First-principles data

We ran BEEF-vdW on tetragonal FePt3 (space group I4/mmm) (remark: not the ground state) and found that its cell volume is 121.7 Å³, its number of atoms in the cell is 8 and its volume per atom is 15.22 Å³.
We ran r²SCAN+rVV10 on monoclinic VW6MnZn8Al16 (space group Pm) and found that its unit cell volume (Z = 1) is 461.1 Å³ and its volume per atom is 14.41 Å³.
When NiPdP (space group P-62m) is calculated with DFT (r2SCAN), the conventional cell volume is 116.4 Å³ and the number of formula units Z is 3.
We ran r²SCAN0 on cyanospinel K2Hg(CN)4 and found that its volume of the conventional unit cell is 2098 Å³, its number of formula units Z is 8 and its volume per atom is 23.84 Å³.
When pyrochlore Pb2Ta2O7 (space group Fd-3m) is calculated with MACE-MPA-0+D3(BJ) (machine-learned potential), the unit-cell volume (88 atoms) is 1242 Å³.
We ran DFT (r2SCAN) on tetragonal Fe4GaN5 (space group I-4) and found that its cell volume (20 atoms) is 223.0 Å³.
We ran hybrid DFT (HSE06) on tetragonal WCo2Ni (space group P4/mmm) and found that its cell volume (4 atoms) is 44.83 Å³.
When rhombohedral PbTiO3 (space group R3m) is calculated with DFT (r2SCAN), the conventional cell volume (hexagonal axes, Z = 3) is 186.3 Å³.
We ran r²SCAN+rVV10+SOC on monoclinic YAgGe2S4 (space group P2/m) and found that its volume of the unit cell (Z = 1) is 163.4 Å³.
When Tl10Sr12O17 (space group P-3m1) is calculated with hybrid DFT (HSE06), the volume of the unit cell (39 atoms) is 781.2 Å³.
We ran MACE-MPA-0 (machine-learned potential) on orthorhombic NiCu3 (space group Pmmn) and found that its unit cell volume (Z = 2) is 93.37 Å³.
We ran DFT (r2SCAN) on Sr4RhPd (space group C2/c) and found that its cell volume (Z = 4) is 796.1 Å³.